- tetragonal strontium tin oxide: r2SCAN unit cell volume 266.3 Å³, number of formula units Z 4, volume per atom 13.32 Å³